r2SCAN predicts that K3LaBi2O6 in P-3m1 has a distance to the convex hull of 0.0 meV atom⁻¹, a cohesive energy of 4.31 eV per atom, a density of 5.17 g cm⁻³ and a formation energy with SOC of -1.912 eV per atom.

r²SCAN+rVV10 predicts that CsAg2PSe4 in I222 has a distance to the convex hull of 41 meV atom⁻¹, a cohesive energy of 3.14 eV per atom and a density of 5.06 g cm⁻³.

r²SCAN+U gives Ca₂AlMoO₅ in Cc, No. 9 a distance to the convex hull of 26 meV atom⁻¹ and a density of 4.06 g cm⁻³.

r²SCAN+rVV10 predicts that NaBiTeS in R3m, No. 160 has a distance to the convex hull of 20 meV atom⁻¹, a cohesive energy of 3.06 eV per atom, a density of 5.87 g cm⁻³ and a formation energy with SOC of -0.675 eV per atom.

r²SCAN+rVV10 predicts that Cs₃La₂ErTe₆ in C2/m, No. 12 (remark: 4f levels left out) has a distance to the convex hull of 6 meV atom⁻¹, a density of 5.40 g cm⁻³ and a formation energy with SOC of -1.701 eV per atom.

r²SCAN+rVV10 predicts that Sn₅Se₄ in P2₁/c, No. 14 has a distance to the convex hull of 97 meV atom⁻¹, a cohesive energy of 3.45 eV per atom, a density of 5.82 g cm⁻³ and a formation energy with SOC of -0.321 eV per atom.

r2SCAN gives Ra2CeAg5S6 in C2/m a distance to the convex hull of 0.0 meV atom⁻¹, a cohesive energy of 4.00 eV per atom, a density of 6.40 g cm⁻³ and a formation energy with SOC of -1.213 eV per atom.

r²SCAN+rVV10 predicts that α-ADN ((NH₄)(N₃O₄)) has a distance to the convex hull of 327 meV atom⁻¹, a cohesive energy of 3.63 eV per atom and a density of 1.94 g cm⁻³. Experiment gives (NH4)(N3O4) (P21/c) a density of 1.8 g/cm³ (solid).

r2SCAN predicts that KLa2TaO6 in C2/m has a distance to the convex hull of 0.0 meV atom⁻¹, a cohesive energy of 6.72 eV per atom, a density of 6.24 g cm⁻³ and a formation energy with SOC of -3.352 eV per atom.

r²SCAN+rVV10 predicts that YAuGeTe₃ in P2₁/m, No. 11 has a distance to the convex hull of 113 meV atom⁻¹, a cohesive energy of 3.92 eV per atom, a density of 7.06 g cm⁻³ and a formation energy with SOC of -0.618 eV per atom.

r²SCAN+U gives CaFe3O(PO4)3 in P21/m a distance to the convex hull of 0.0 meV atom⁻¹ and a density of 3.52 g cm⁻³.

r2SCAN predicts that Y₂GeTaN₅ in Cmc2₁, No. 36 has a distance to the convex hull of 0.0 meV atom⁻¹, a cohesive energy of 6.21 eV per atom, a density of 7.66 g cm⁻³ and a formation energy with SOC of -1.314 eV per atom.

r²SCAN+rVV10 gives LuCmSe₃ in Cmcm, No. 63 a distance to the convex hull of 0.0 meV atom⁻¹, a cohesive energy of 5.45 eV per atom, a density of 8.66 g cm⁻³, a total magnetic moment of 0.00 μB per formula unit and a formation energy with SOC of -2.068 eV per atom.

r2SCAN predicts that HoScO2Se in P21/m (remark: 4f levels left out) has a distance to the convex hull of 0.0 meV atom⁻¹ and a density of 6.29 g cm⁻³.

r2SCAN gives Ca₄GeN₄ in P-1, No. 2 a distance to the convex hull of 16 meV atom⁻¹, a cohesive energy of 4.46 eV per atom and a density of 3.51 g cm⁻³.

r2SCAN gives Li3DySe3 in R-3 (remark: 4f levels left out) a distance to the convex hull of 24 meV atom⁻¹ and a density of 4.53 g cm⁻³.

r2SCAN predicts that ZnTe₂O₅ in Pbcn, No. 60 has a distance to the convex hull of 25 meV atom⁻¹, a cohesive energy of 3.74 eV per atom, a density of 5.68 g cm⁻³ and a formation energy with SOC of -1.198 eV per atom.

r2SCAN gives Na₃BO₃ in P2₁/c, No. 14 a distance to the convex hull of 0.0 meV atom⁻¹, a cohesive energy of 4.70 eV per atom and a density of 2.54 g cm⁻³.

r²SCAN+U+rVV10 gives Mn₃In₂Br₈ in C2/m, No. 12 a distance to the convex hull of 48 meV atom⁻¹ and a density of 4.21 g cm⁻³.

r²SCAN+U gives CuMg30ZnO32 in Pmmm a distance to the convex hull of 9 meV atom⁻¹ and a density of 3.82 g cm⁻³.

r²SCAN+U+rVV10 gives BiCrBr₆ in C2, No. 5 a distance to the convex hull of 20 meV atom⁻¹, a density of 4.93 g cm⁻³ and a formation energy with SOC of -0.837 eV per atom.

r2SCAN gives Na₂GeTeO₆ in P-31c, No. 163 a distance to the convex hull of 0.0 meV atom⁻¹, a cohesive energy of 4.22 eV per atom, a density of 4.75 g cm⁻³ and a formation energy with SOC of -1.678 eV per atom.

r2SCAN gives CePdSb in P6₃/mmc, No. 194 a distance to the convex hull of 0.0 meV atom⁻¹, a cohesive energy of 4.73 eV per atom, a density of 8.20 g cm⁻³ and a formation energy with SOC of -1.182 eV per atom.

r²SCAN+rVV10 predicts that Bi2Se2ICl in P3m1 has a distance to the convex hull of 19 meV atom⁻¹, a cohesive energy of 2.85 eV per atom, a density of 6.36 g cm⁻³ and a formation energy with SOC of -0.542 eV per atom.

r²SCAN+rVV10 gives C₁₅H₇NO₃S in P-1, No. 2 a distance to the convex hull of 426 meV atom⁻¹, a cohesive energy of 5.46 eV per atom and a density of 1.64 g cm⁻³.

r²SCAN+rVV10 gives InSn(BF4)F2 in C2 a distance to the convex hull of 79 meV atom⁻¹, a cohesive energy of 4.54 eV per atom, a density of 3.42 g cm⁻³ and a formation energy with SOC of -2.566 eV per atom.

r²SCAN+rVV10 gives K₃PoF in Pm-3m, No. 221 a distance to the convex hull of 0.0 meV atom⁻¹, a cohesive energy of 3.11 eV per atom, a density of 3.89 g cm⁻³ and a formation energy with SOC of -1.841 eV per atom.

r2SCAN gives Na₂MnN₂ in Ibam, No. 72 a distance to the convex hull of 0.0 meV atom⁻¹, a cohesive energy of 3.37 eV per atom and a density of 3.30 g cm⁻³.

r²SCAN+rVV10 gives C₆H₁₀CdN₄O₈S₂ in P2₁/c, No. 14 a distance to the convex hull of 211 meV atom⁻¹, a cohesive energy of 4.44 eV per atom and a density of 2.32 g cm⁻³.

r²SCAN+rVV10 predicts that C₁₄H₁₄N₄S₄ in C2/c, No. 15 has a distance to the convex hull of 251 meV atom⁻¹, a cohesive energy of 4.74 eV per atom and a density of 1.54 g cm⁻³.

r2SCAN predicts that Ba₃CrN₄ in Pnma, No. 62 has a distance to the convex hull of 27 meV atom⁻¹, a cohesive energy of 4.60 eV per atom and a density of 5.90 g cm⁻³.

r²SCAN+rVV10 predicts that Rb₅NdO₄ in Pmmn, No. 59 (remark: 4f levels left out) has a distance to the convex hull of 28 meV atom⁻¹ and a density of 4.15 g cm⁻³.